Simulation summary

Within AMSET without the carriers' screening of phonons (r2SCAN's bands fitted to HSE06's, with spin-orbit coupling), Ag₂HfO₃ in R3c (temperature: 900, bands: hse06, carriers: electrons, doping: 19) is found to have a μe (AMSET, 900 K) of 7 cm²/(V s), an electron mobility μe at 900 K along the second-highest-mobility axis (AMSET) of 3 cm²/(V s), a ratio of POP to total scattering rate for electrons in the pristine crystal at T = 900 K of 90 %, an electron POP scattering rate at 900 K (undoped crystal) of 362.8 per ps, an electron mobility at n = 10¹⁹ cm⁻³ and 900 K (AMSET) of 6 cm²/(V s) and an electron conductivity σn at 900 K (10¹⁹ electrons/cm³, AMSET) of 10 S/cm.